DFT results

Crystal, Symmetry, Case, Functional, Remark, Result
tetragonal Nd2MnIr4As3, P-4m2, -, r²SCAN, -, DOS near EF (about ±0.2 eV) 0.543 states/eV per atom; degree of spin polarisation around EF 14.93 %; largest local spin magnetic moment μ_spin 3.771 Bohr magnetons
monoclinic Cs3LuV2O8, P21/m, -, r²SCAN, -, mean Bader basin volume V_Bader of Cs 33.4 Å³; mean Bader basin volume V_Bader of Lu 12.1 Å³; mean Bader basin volume V_Bader of V 7.3 Å³; mean Bader basin volume V_Bader of O 17.0 Å³
cubic Gd2Ge2O7, -, temp. 600 K, r²SCAN, -, ω at 50% κph accumulation 64 cm-1; ω at 90% κph accumulation 253 cm-1
IrAl, P3m1, -, HSE06, -, calculated energy band gap 0.00 eV
rhombohedral Mg2IrZn3, R-3m, -, r²SCAN, -, Zn–Zn nearest-neighbor distance 2.53 Å; NN Ir–Zn separation 2.57 Å; NN Mg–Zn separation 2.93 Å
triclinic Ag2TcBr4F2, P-1, -, r2SCAN+rVV10 shifted to the HSE06 gap, -, calculated absorption onset energy minus bandgap 0.17 eV; photon energy hν at the 10 per micron onset of direct absorption 2.64 eV; direct absorption coefficient at 589 nm 0.00 per μm; ideal solar conversion efficiency of a 0.5 micron thick PV cell without phonon-assisted absorption 12.8 %
monoclinic Na2Te2O5, C2/c, -, r²SCAN, without LO-TO splitting, maximum zone-center phonon frequency (no LO-TO splitting) 793 cm-1
Al2Se3S2, Cm, -, rev-vdW-DF2, -, enthalpy of formation -0.64 eV/atom
trigonal Sr2CaO3, P-3m1, Li_Ca, r2SCAN with HSE06 band edges, -, ZPL position for electron capture by a center of charge 0 3.82 eV; reorganization energy for electron capture by the q = 0 defect 0.91 eV; average phonon energy ⟨ħω⟩ for electron trapping at a defect of charge 0 45 meV; lower-bound Huang-Rhys factor for capture of an electron by the defect with charge 0 20.1; classical electron capture barrier ΔEb (initial charge 0) 2.33 eV; PL band maximum ħω_max for radiative capture of a CBM electron in charge state 0 2.91 eV
rhombohedral ordered ScHf0.75Ti0.25N2, R-3m, -, r²SCAN, -, volume-normalised absorption cross-section of a small spherical particle in water over 400–700 nm 40 μm²/μm³; volume-normalised absorption cross-section of a small spherical particle in water over 700–1350 nm 5.3 μm²/μm³
Ag2ZnSiS4, Pc, "-3% uniaxial strain along [001], other dimensions held", HSE06, -, lowest optical phonon frequency at Γ (imaginary shown as negative) 36.13 cm-1
rhombohedral GaAlO3, R3c, -, r²SCAN, -, enthalpy of formation -2.73 eV/atom
monoclinic ZrSnF6, P2/c, "V_F, at (x, y, z) = (0.11, 0.2, 0.03), Wyckoff 4g", DD-RSH-CAM, further charges may be stable, charge-state transition level (+/-) referenced to the VBM 5.03 eV; charge-state transition level (+/-) under the CBM 1.54 eV
Zr2N2Se, P63/mmc, "Al on Zr's site, in the growth that favours it most", r2SCAN with HSE06 band edges, -, formation energy E_f of the defect with charge 0 for a Fermi level at the top of the valence band 2.75 eV; formation energy E_f of the defect with charge -1 for a Fermi level at the top of the valence band 2.77 eV
tetragonal YSc2Fe, P4/mmm, -, r²SCAN, -, avg. spin mag. moment per Fe integration sphere 2.23 Bohr magnetons
Y3Mg2Pd3, P63/mcm, -, r²SCAN, -, bulk modulus K 65 GPa